Computed values

* RuO₃ in P2₁/c: r2SCAN+rVV10 volume of the conventional unit cell 171.5 Å³, number of formula units Z 4
* Au2CuSn4 in C2/m: PET-OMAD-S (machine-learned potential) cell volume V 308.8 Å³, number of formula units Z 2
* InB5N3P3 in Amm2: PET-OMat-S+D3(BJ) (machine-learned potential) conventional cell volume 318.1 Å³, number of formula units Z 2, volume per atom 13.26 Å³
* YLuP in P4/nmm: PET-OMAD-S (machine-learned potential) unit cell volume 129.0 Å³, number of formula units Z 2, volume per atom 21.50 Å³
* Sc₂PS in P4/mmm: r²SCAN unit cell volume 72.96 Å³, number of formula units Z 1, volume per atom 18.24 Å³
* B₂O₃ in P4₁2₁2: r2SCAN+rVV10 volume of the unit cell 208.8 Å³, number of formula units Z 4
* Sc₃Hf₅As₈ in R3̄m: r²SCAN unit cell volume (hexagonal axes, Z = 3) 955.2 Å³
* In₃GaSb₂As₂ in P4̄m2: PBEsol volume of the unit cell 477.8 Å³, number of formula units Z 2
* Na₂BiSbO₆ in R3: PBE unit-cell volume (hexagonal axes) 430.9 Å³, number of formula units Z 3
* GaAl₄ in I4/m: r²SCAN conventional cell volume 161.2 Å³, number of atoms in the cell 10
* Ti₃AuZn₂ in P4mm: PET-OMat-S (machine-learned potential) unit cell volume 97.72 Å³, number of formula units Z 1, volume per atom 16.29 Å³
* MnCo in P4/mmm: revTPSS cell volume V (Z = 1) 21.28 Å³
* CdHgZn4S6 in P3m1: r²SCAN conventional cell volume (Z = 1) 258.6 Å³, volume per atom 21.55 Å³
* Ga2PSb in P-4m2: PBE cell volume V (4 atoms) 100.7 Å³, volume per atom 25.17 Å³
* TaNbOs₆Ir₂ in C2: r²SCAN unit-cell volume 294.6 Å³, number of atoms in the cell 20
* AgMoF₈ in I4̄m2: HSE06 volume of the conventional unit cell (20 atoms) 291.2 Å³, volume per atom 14.56 Å³